Computed values

formula  space group  method  unit cell volume (6 atoms) [Å³]
BiIn2  #194  r2SCAN  173.9